Computed values

r2SCAN+U predicts that SrY2Co2Si3O12 (I41/acd) (remark: the magnetic order is undecided) has a M_tot of 0.00 μB per formula unit.
r2SCAN meta-GGA predicts that the silver chromium oxide Ag2CrO2 (P-3m1) has a M_tot of 2.8 μB per formula unit.
r2SCAN+rVV10 predicts that the mercury beryllium sulfide HgBeS2 (I-42d) has a M_tot of 0.00 μB per formula unit.
DFT-LDA gives FeRhPd (P4/nmm) (remark: another spin order may be lower) a M_tot of 3.01 μB per formula unit.
r2SCAN meta-GGA predicts that the hafnium zirconium vanadium oxide Hf2ZrV2O10 (R3m) (remark: doubtful: two programs disagree under PBEsol; another spin order may be lower) has a M_tot of 2.00 μB per formula unit.
HSE06 hybrid DFT predicts that CsGaSiO4 (P63) has a M_tot of 0.00 μB per formula unit.
r2SCAN meta-GGA gives SrSiN2 (P21/c) a M_tot of 0.00 μB per formula unit.
HSE06 hybrid DFT predicts that FeWS2Se2 (C2/m) (remark: another spin order may be lower) has a M_tot of 3.82 μB per formula unit.
r2SCAN meta-GGA predicts that the cerium gold germanide CeAu2Ge2 (Fmmm) (remark: another spin order may be lower) has a M_tot of 1.07 μB per formula unit.
r2SCAN+U gives the potassium iron fluoride KFe2F5 (I4/mmm) a M_tot of 0.00 μB per formula unit.
SCAN+rVV10 gives CaMnSbH (P4/nmm) (remark: not the ground state) a M_tot of 3.44 μB per formula unit.
r2SCAN+rVV10 predicts that Ge3SiTe5 (I4/mcm) has a M_tot of 0.00 μB per formula unit.
r2SCAN+U gives CeMnO(AsO4) (C2/c) a M_tot of 6.0 μB per formula unit.
HSE06 hybrid DFT predicts that CaAl2Si2-type BaMg2As2 (P-3m1) has a M_tot of 0.00 μB per formula unit.
HSE06 hybrid DFT gives the lithium manganese chromium fluoride LiMnCrF6 (P42nm) a M_tot of 0.00 μB per formula unit.
r2SCAN meta-GGA gives the yttrium bismuth oxide YBi3O6 (Ia-3) a M_tot of 0.00 μB per formula unit.